1. tetragonal Sr₅Si₃F (space group I4/mcm, tetragonal): r2SCAN unit cell volume 1025 Å³, number of formula units Z 4
2. tetragonal CdTh(AsO₄)₂ (space group I-4m2, tetragonal): r²SCAN+rVV10 unit cell volume (24 atoms) 328.1 Å³, volume per atom 13.67 Å³
3. Nb2WCN2 (space group P3m1): PBE unit cell volume 64.81 Å³, number of atoms in the cell 6
4. HfZr3Zn4 (space group Im-3m): LDA unit cell volume (16 atoms) 275.8 Å³
5. MoSnS2Se2 (space group C2/m): r²SCAN+rVV10 unit cell volume (Z = 2) 268.0 Å³
6. hexagonal La₆InPbGe (space group P-6, hexagonal): PET-OMAD-S (machine-learned potential) unit cell volume 282.5 Å³, number of atoms in the cell 9
7. orthorhombic Cs₂SnBrCl₃I₂ (space group Fmm2, orthorhombic): PBEsol unit cell volume 1293 Å³, number of atoms in the cell 36, volume per atom 35.92 Å³
8. trigonal Ta₂WVTe₈ (space group P3m1, trigonal): rev-vdW-DF2 unit cell volume 313.3 Å³, number of atoms in the cell 12